r2SCAN+rVV10 run on Fd-3m LaRu2(110) on C2/m SrBi2O4(100) finished: shortest distance across the interface = 2.01 Å, interface dipole = 1.52 eV
r2SCAN with HSE06 band edges run on CoSn2 on 4H-SiC(000-1) (remark: this method failed its lab check) finished: Ec − EF at the interface = 1.56 eV, EF − Ev at the interface = 1.57 eV
DFT-r2SCAN run on Sc3Hf4N8 (space group C2/m) finished: unscreened plasma energy of the conduction electrons = 3.91 eV, smallest principal Drude plasma energy ħω_p = 3.60 eV, energy of the lowest-lying plasmon = 1.48 eV, transparency bandwidth above the plasmon resonance = 0.97 eV, solar absorptance of an opaque sample = 64 %, T_vis of a 10 nm film = 73 %
DFT-PBEsol run on YCr6Ge6 (space group P6/mmm) finished: volume per atom = 14 Å^3/atom
DFT-r2SCAN run on YPdCu₄ (space group F-43m) finished: unscreened plasma energy of the conduction electrons = 4.71 eV, energy of the lowest-lying plasmon = 9.25 eV, plasmonic quality factor −ε1/ε2 at 633 nm = 0.08, solar absorptance of an opaque sample = 37 %, T_vis of a 10 nm film = 29 %, mean ε2 over 800–2500 nm (interband only, no Drude term) = 40
DFT-r2SCAN run on HfMoAg (space group P4/nmm) finished: reflectance (λ = 450 nm) = 57 %, reflectance (λ = 550 nm) = 56 %, reflectance (λ = 633 nm) = 55 %, reflectance (λ = 650 nm) = 54 %
DFT-HSE06 run on Tl2O (space group R-3m) finished: calculated direct band gap = 1.25 eV, calculated band gap in the presence of spin-orbit coupling = 0.90 eV, calculated smallest same-k valence-to-conduction gap with SOC = 1.14 eV
r2SCAN+rVV10 run on Rb₂TlPaI₈ (space group P-1) finished: rubidium electric field gradient (Vzz) = 3.25 ×10²¹ V/m², rubidium electric field gradient (EFG) asymmetry parameter = 0.51, Rb quadrupolar coupling magnitude = 10.5 MHz, maximum rubidium nuclear quadrupole resonance (NQR) frequency = 5.47 MHz, thallium electric field gradient (Vzz) = -28.0 ×10²¹ V/m², thallium electric field gradient (EFG) asymmetry parameter = 0.24
DFT-r2SCAN run on La3Pd4 (space group Cmcm) finished: electron occupation of the 5d subshell per lanthanum atom = 2.1, normalized first moment of the occupied La 5d projected density of states about EF = -2.23 eV, electron occupation of the 4f subshell per lanthanum atom = 0.2, normalized first moment of the occupied La 4f projected density of states about EF = -2.37 eV, electron occupation of the 4d subshell per palladium atom = 9.2, normalized first moment of the occupied Pd 4d projected density of states about EF = -3.15 eV
r2SCAN+rVV10 shifted to the HSE06 gap run on PbLa₂I₂ (space group P-3m1) finished: calculated onset energy in excess of the band gap Eg = 0.25 eV, direct absorption edge (α = 10 μm⁻¹) = 0.83 eV, direct optical absorption coefficient α at λ = 589 nm = 21 per μm, theoretical maximum power conversion efficiency of a 0.5 μm thick solar cell from direct absorption = 11.1 %
r2SCAN+rVV10 run on K₄SnGeSe₆ (space group P1) finished: germanium 4s band centre (filled states only, valence band top at zero) = -8.99 eV, electron occupation of the 4p subshell per germanium atom = 2.3, electron occupation of the 4p subshell per selenium atom = 4.8, selenium 4p band centre (filled states only, valence band top at zero) = -1.32 eV
DD-RSH-CAM run on 4H-ZnS, missing sulfur atom (V(S)), Wyck. 2b, frac. coords. 1/3 2/3 0.44 finished: (2+/0) transition level above the valence band = 1.94 eV, (2+/0) transition level below the conduction band = 2.18 eV, (0/-) acceptor level above the valence band = 3.69 eV, (0/-) acceptor level below the conduction band = 0.43 eV, (-/2-) double acceptor level above the valence band = 3.88 eV, (-/2-) double acceptor level below the conduction band = 0.25 eV